| compound | space group | functional | result |
|---|---|---|---|
| MgCrRh4In2 | P4/mmm | DFT (r2SCAN) | unit-cell volume 122.8 Å³; number of atoms in the cell 8; volume per atom 15.35 Å³ |
| Tm3Au3Sb4 | I-43d | hybrid DFT (HSE06) | unit-cell volume (Z = 4) 940.4 Å³ |